Simulation summary

paracostibite CoSSb, at 300 K by r²SCAN → ω at 50% κph accumulation (100 nm grains) 86 1/cm, ω at 90% κph accumulation (100 nm grains) 159 1/cm
CsHf₅In₁₂Sc₁₃Se₃₆ (P1̄, #2) by r2SCAN+rVV10 → calculated density 5.36 g/cc, ΔE vs. competing phases 36 meV atom⁻¹, cohesive energy (E_coh) 4.69 eV/atom
O₃RhY (Pnma, #62), at 600 K by r²SCAN → frequency at 50% cumulative lattice thermal conductivity 80 1/cm, frequency at 90% cumulative lattice thermal conductivity 410 1/cm
AgHgMg₂Zn₂ (C2/m, #12), +0.75% biaxial strain in the (001) plane by BEEF-vdW → DOS near EF (about ±0.2 eV) 0.300 states/eV per atom, mean in-plane stress σ∥ (positive = tensile) 0.878 GPa
CdTlZr₂ (Cmmm, #65) by r²SCAN → shear modulus μ 47 GPa, tensile modulus 121 GPa
AgO₆P₂ (Cmcm, #63) by r2SCAN and HSE06 → highest polar longitudinal optical phonon frequency 1312 1/cm
Fe₃Ga₂Ir₃ (Pmmm, #47) by r²SCAN → electron occupation of the 3d subshell per iron atom 6.6, centroid of the occupied Fe 3d PDOS (EF = 0) -3.25 eV, electron occupation of the 5d subshell per iridium atom 8.1, centroid of the occupied Ir 5d PDOS (EF = 0) -3.49 eV, electron occupation of the 4s subshell per gallium atom 1.1, centroid of the occupied Ga 4s PDOS (EF = 0) -8.28 eV
Ag₂F₄Hg (Imma, #74) by r²SCAN → average electron effective mass 0.45 mₑ